Computed values

r2SCAN+D3(BJ) gives Hg2SO4 (No. 13) (under uniaxial strain of -1.6% in the [010] direction) a longest distance from S to its first shell of neighbours of 1.507 Å.